First-principles data

ScCo12B6 (R-3m) / r2SCAN meta-GGA / calculated density: 7.45 g/cm3
orthorhombic PbFe₂O₄ (Ama2), transition: Néel / HSE06 fit to orders, Monte Carlo / T_N from exchange constants fitted to HSE06 energies of spin configurations: 727 K
monoclinic LaAs₂P₃ (P2₁/m), hole transport / r2SCAN + SOC (remark: The undoped crystal's own electrons and holes change the coefficient by 10 μV/K or more up to 10²⁰ per cm³ at 300 K, up to 10²⁰ at 600 K and up to 10²⁰ at 900 K, and the second set's often at heavier doping and lower temperature too. Those values, of which some even have their sign reversed, hang on the overlap, and on giving electrons and holes the same relaxation time. r2SCAN can close a real gap. HSE06 gives these bands a gap of 0.09 eV) / thermoelectric power (TEP) at 300 K with doping of 1e+18 per cubic centimetre: 5 μV/K / thermoelectric power (TEP) at 300 K with doping of 1e+19 per cubic centimetre: 15 μV/K / thermoelectric power (TEP) at 300 K with doping of 1e+20 per cubic centimetre: 80 μV/K / thermoelectric power (TEP) at 300 K with doping of 1e+21 per cubic centimetre: 28 μV/K
AlNbO4 (F-43m) / DFT (PBEsol) / E_f: -2.84 eV per atom
orthorhombic Mn₃FeIr₂ (Amm2) / r2SCAN meta-GGA / energy above the convex hull of competing phases: 59 meV atom⁻¹ / N(E_F): 0.52 per eV per atom
orthorhombic In₃AlAs₃Sb (Pmm2) / AM05 / V/N: 28.4 Å³ per atom
rhombohedral CoSnO₃ (R3̄) / r2SCAN+U / band gap pressure coefficient: 8.0 meV/GPa / theoretical volume deformation potential of the band gap a_V: -1.37 eV / theoretical direct-gap volume deformation potential a_V: -1.27 eV / volume dependence of the magnetic moment, ∂ln m/∂ln V: 0.01 / K: 170 GPa
orthorhombic Cu₂IrO₆ (Pnnm) / r2SCAN meta-GGA / elastic stiffness constant C11: 122 GPa / elastic stiffness constant C12: 58.0 GPa / elastic stiffness constant C13: 100 GPa / elastic stiffness constant C22: 201 GPa / elastic stiffness constant C23: 105 GPa / elastic stiffness constant C33: 328 GPa
trigonal In₂Ga₆Se₇S (P3m1), -0.5% (0001) biaxial strain / rVV10 / lowest optical phonon frequency at Γ (imaginary shown as negative): 11.49 cm⁻¹
monoclinic ZrTiGe₄O₁₂ (C2), neutral titanium interstitial (Tiᵢ), 36-atom supercell / HSE06 hybrid DFT (remark: doubtful: two programs disagree under PBEsol) / M_tot per cell: 0.000 μB
monoclinic Ba₄CoFeN₄ (P2₁/m) / HSE06 hybrid DFT (remark: the magnetic order is undecided) / maximum atomic magnetic moment μ_max: 1.82 μB / magnetization: 0.00 T
tetragonal Sr₂ZrO₂S₂ (I4/mmm) / DFT-LDA / static relative permittivity: 31.3